Computed values

Crystal  Space group  Functional  Unit-cell volume (Z = 2) [Å³]  Volume per atom [Å³]
RbMnP  P4/nmm  PBE  182.9  30.49